- Zr6Ga2C (space group P21/c): r2SCAN elastic constant (C46) 1.3 GPa
- Pmn21 Cu3AsS4(010) on Fdd2 Sr3P4(010): r2SCAN+rVV10 work of separation 0.993 J/m², shortest distance across 2.14 Å, interface dipole 1.52 eV
- YSi3 (space group I4/mmm): r2SCAN interband ε2 (3 eV) 25, interband ε2 (5 eV) 8.7
- orthorhombic CaLa2O4 (space group #62): HSE06 electronic permittivity 3.98, refractive index 2.00, birefringence 0.064, reflectance below the gap 0.110, electronic polarisability 13.2 Å³ per formula unit
- monoclinic Sr2NpHfO6 (space group #12): r2SCAN+U nearest neighbours (Hf–O) 2.09 Å, nearest neighbours (Np–O) 2.23 Å, nearest neighbours (Sr–O) 2.50 Å
- monoclinic CuCd2AlSe4 (space group #8): r2SCAN density 5.22 g/cm³, energy above competing phases 60 meV/atom, cohesive energy 3.17 eV/atom
- C10H10Br4I2N2O2U (space group P-1): r2SCAN+rVV10 shifted to the HSE06 gap onset of direct absorption at 1 per μm 3.64 eV, calculated onset above band gap 0.13 eV, onset of direct absorption at 10 per μm 3.83 eV, direct absorption at 589 nm 0.00 per μm, efficiency of an ideal solar cell 0.5 μm thick by direct absorption 0.8 %
- tetragonal Ba2Zn3GaAl4 (space group #115): r2SCAN bulk modulus 54 GPa
- tetragonal Sr2NiRuO6 (space group #128): r2SCAN+U magnetisation 0.39 T, spin polarisation at Fermi level 100 %
- orthorhombic RbV(HPO3)2 (space group #36): r2SCAN+U bulk over shear modulus 1.85, longitudinal sound speed 5.31 km/s, transverse sound speed 2.97 km/s, mean sound speed 3.31 km/s, Debye temperature 417 K, minimum lattice thermal conductivity 1.1 W/(m K)
- tetragonal Sc5Ga2Te (space group #140): r2SCAN magnetic moment 0.38 μB per atom
- hexagonal Mn4ZnSnC2 (space group #187): r2SCAN electrons per atom (filled shells, Mn 3d) 5.6, band centre from the Fermi level (filled shells, Mn 3d) -3.04 eV, electrons per atom (filled shells, Zn 3d) 10, band centre from the Fermi level (filled shells, Zn 3d) -7.20 eV, electrons per atom (filled shells, Sn 5s) 1.5, band centre from the Fermi level (filled shells, Sn 5s) -7.97 eV